## Zr₃O (112̄3) (space group R3̄c, #167)
the study of adsorption in HSE06 (starting from r²SCAN's structures) results
hybrid-DFT (HSE06) adsorption energy for *H: -1.43 eV